Calculated properties

At the r²SCAN level, monoclinic Rb3PdF6 (#14) shows a net magnetic moment per formula unit of 0.00 μB.